{"formula": "YSrB12", "sg": "#123", "xc": "DFT-r2SCAN", "CIELAB lightness L*": 51, "CIE a*": -5, "CIE 1976 b* coordinate": -15, "CIELAB chroma C*": 15}
{"formula": "CdCu2SiTe2Se2", "sg": "#42", "xc": "r2SCAN+rVV10", "zz component of the Cu electric-field-gradient tensor in its principal axis system [×10²¹ V/m²]": 0.62, "asymmetry parameter of the electric field gradient at Cu": 0.27, "magnitude of e²qQ/h at the Cu site [MHz]": 3.30, "highest NQR transition frequency for Cu [MHz]": 1.67, "zz component of the Cd electric-field-gradient tensor in its principal axis system [×10²¹ V/m²]": 5.37, "asymmetry parameter of the electric field gradient at Cd": 0.55}
{"formula": "Pt4Hf3Sc", "sg": "#6", "xc": "DFT-r2SCAN", "λ at the reflectance dip [nm]": 670, "reflectivity at the bottom of the spectral dip [%]": 45}
{"formula": "PuDyNa2O6", "sg": "#146", "xc": "DFT-r2SCAN", "remark": "4f levels left out", "E_hull [meV per atom]": 35, "mass density [g cm⁻³]": 6.62, "μ_net without 4f moments [μB per formula unit]": 0.00}
{"formula": "MgSrBaAsP", "sg": "#36", "case": "holes in the valence band", "xc": "r2SCAN with spin–orbit coupling", "Seebeck coefficient at 300 K and a carrier concentration of 1e+18 cm⁻³ [μV/K]": 451, "Seebeck coefficient at 300 K and a carrier concentration of 1e+19 cm⁻³ [μV/K]": 263, "Seebeck coefficient at 300 K and a carrier concentration of 1e+20 cm⁻³ [μV/K]": 132, "Seebeck coefficient at 300 K and a carrier concentration of 1e+21 cm⁻³ [μV/K]": 52}
{"formula": "BiGd3O7", "sg": "#2", "case": "temperature: 300 K", "xc": "DFT-r2SCAN", "κ_L along a in a single 100 nm grain [W/m-K]": 2.0, "κ_L along b in a single 100 nm grain [W/m-K]": 2.2, "c-axis lattice thermal conductivity of a single 100 nm grain [W/m-K]": 2.3}
{"formula": "Sr6ScAlB6O18", "sg": "#148", "case": "Be replacing B, at the chemical potential limit most favorable to the defect", "xc": "r2SCAN with HSE06 band edges", "formation energy with the Fermi level at midgap [eV]": 0.05}
{"formula": "Ta3RuRb2O12", "sg": "#166", "xc": "DFT-r2SCAN", "m(Ru) [μ_B]": 0.51}
{"formula": "GeICl", "sg": "#62", "xc": "r2SCAN+rVV10", "Cl 3p-band center vs. VBM (occupied states) [eV]": -2.85}
{"formula": "La3NTeSe", "sg": "#11", "xc": "r2SCAN+rVV10", "Fermi-level DOS projected onto La 5d orbitals (per eV per La atom)": 0.46, "Fermi-level DOS projected onto La 4f orbitals (per eV per La atom)": 0.057, "Fermi-level DOS projected onto N 2p orbitals (per eV per N atom)": 0.043, "Fermi-level DOS projected onto Te 5s orbitals (per eV per Te atom)": 0.004, "Fermi-level DOS projected onto Te 5p orbitals (per eV per Te atom)": 0.044, "Fermi-level DOS projected onto Se 4p orbitals (per eV per Se atom)": 0.037}
{"formula": "IrGd3", "sg": "#62", "case": "(0 1 0) surface, outermost layer Gd, subsurface GdIr", "xc": "DFT-r2SCAN", "change in distance of the outermost Gd atoms from the slab midplane on relaxation [angstrom]": -0.14}
{"formula": "CuAsO4", "sg": "C2/m", "case": "Cl on O's site, site 4i at 0.15 0 0.59", "xc": "DFT-HSE06", "remark": "further charges may be stable", "trap level E_t − E_v (+/0) [eV]": 1.02, "trap depth E_c − E_t (+/0) [eV]": 1.13}
{"formula": "SnCoHfLi", "sg": "#216", "case": "tin-119 Mössbauer spectra", "xc": "DFT-r2SCAN", "δ_IS (Sn, rel. to CaSnO3 or SnO2) [mm/s]": 1.30, "quadrupolar splitting for Sn [mm/s]": 0.00}
{"formula": "Zn2Rh2SrB", "sg": "#123", "xc": "DFT-r2SCAN", "spectral width of the indefinite-permittivity range [eV]": 0.00, "interband ε_2 averaged over 800–2500 nm": 18}
{"formula": "HfBaSi3O9", "sg": "#188", "case": "Al replacing Hf", "xc": "r2SCAN with HSE06 band edges", "remark": "further charges may be stable", "PL FWHM (300 K, electron capture, initial charge 0) [eV]": 0.82}
{"formula": "AlCsC2S6", "sg": "#148", "xc": "DFT-PBEsol", "lowest optical-branch frequency at the BZ center (negative for an imaginary mode) [cm^-1]": 32.26}